compound & space group & system & theory & result \\
\hline
Cu₂SiSe₃ & Cc, #9 & - & r2SCAN & enthalpy of formation -0.4 eV/atom \\
CuAlS₀.₂₁₄Se₁.₇₈₆ & I-42d, #122 & substitutionally disordered alloy & r2SCAN & enthalpy of formation -0.8 eV/atom \\
CuAu-I-type GaSb₀.₅As₀.₅ & - & - & r²SCAN+rVV10 and r²SCAN & elastic tensor component C11 124 GPa; elastic tensor component C12 22.0 GPa; elastic tensor component C13 45.2 GPa; elastic tensor component C33 102 GPa; elastic tensor component C44 50.0 GPa; elastic tensor component C66 28.3 GPa \\
CaMg₃Ag₄ & P4/mmm, #123 & - & r2SCAN & L* (CIELAB colour) 94; CIELAB red-green coordinate a* -1; b* value 2; chroma C* 2 \\
Sc4Ag3 & I4/mmm & - & r2SCAN & mean Bader basin volume V_Bader of Sc 15.5 Å³; mean Bader basin volume V_Bader of Ag 26.9 Å³ \\
Ba₆ZrO₈ & I4/mmm, #139 & - & HSE06 & calculated band-gap energy 3.5 eV \\
TiN (titanium nitride) & - & (110) surface plane, TiN termination above TiN & r2SCAN & outward displacement of the outermost Ti atoms relative to the slab centre -0.17 angstrom; outward displacement of the outermost N atoms relative to the slab centre -0.04 angstrom \\
Ba₂Ru₃O₈ & C2/m, #12 & - & r2SCAN & energy above the ground-state hull 67 meV per atom; atomisation energy per atom 5.30 eV/atom; ρ_calc 6.03 g/cm^3 \\